r2SCAN meta-GGA predicts that ScAu2Al (Fm-3m) has a T_c (μ* = 0.10) of 5.6 K and a T_c (μ* = 0.16) of 4.3 K. r2SCAN meta-GGA predicts that Ca2LaRh (Cmcm) has a T_c (μ* = 0.10) of 0.00 K and a T_c (μ* = 0.16) of 0.00 K. r2SCAN meta-GGA gives La10Sn4O3 (I4/mmm) a T_c (μ* = 0.10) of 4.0 K and a T_c (μ* = 0.16) of 2.1 K. r2SCAN meta-GGA gives Zr3Rh (Cmcm) a T_c (μ* = 0.10) of 7.8 K and a T_c (μ* = 0.16) of 4.8 K. PBEsol+SOC predicts that LaOsSi3 (I4mm) has a T_c (μ* = 0.10) of 1.7 K and a T_c (μ* = 0.16) of 0.39 K. r2SCAN meta-GGA gives Ti8CuAg3 (P4/mmm) a T_c (μ* = 0.10) of 0.22 K and a T_c (μ* = 0.16) of 0.00 K.